crystal	space group	method	result
Na2HgSiS4	I-42m	MS2	cell volume (16 atoms) 385.8 Å³
In₃Ga₂P₂As₃	C2	GGA-PBEsol	cell volume (20 atoms) 494.4 Å³
Pd7Be	R3	GGA-PBEsol	cell volume (hexagonal axes) 672.0 Å³; number of atoms in the cell 48
LuHgSn2	P4/nmm	GGA-PBEsol	cell volume 186.3 Å³; number of formula units Z 2
Ca2CdIBr5	Cm	rVV10	cell volume 587.2 Å³; number of formula units Z 2; volume per atom 32.62 Å³
ZnSiAs₂	P-42c	r²SCAN+rVV10	cell volume 339.7 Å³; number of formula units Z 4
Mg2PdAg5	Pbam	r²SCAN	cell volume (Z = 2) 271.5 Å³
Cd₅HgS₆	Pm	GGA-PBEsol	cell volume (Z = 1) 299.1 Å³
Sn₆Si₅C	Cm	GGA-PBEsol	cell volume (Z = 2) 592.4 Å³
Ba₆MgAg	I4/mmm	r²SCAN	cell volume 828.3 Å³; number of formula units Z 2
Na₂PbGeTe₄	I-42m	r²SCAN	cell volume (Z = 2) 504.3 Å³
Ag₅Te₂S	Fmmm	GGA-PBE	cell volume 1528 Å³; number of formula units Z 8